Simulation summary

We ran GGA-PBEsol on BaSrTiMnSe6 (P3m1) (remark: doubtful: the cell and its end members may not have kept one structure) and found that its ΔE<sub>mix</sub> vs. P-3m1 Ba<sub>2</sub>TiMnSe<sub>6</sub> and P-3m1 Sr<sub>2</sub>TiMnSe<sub>6</sub> is 1.044 meV per atom.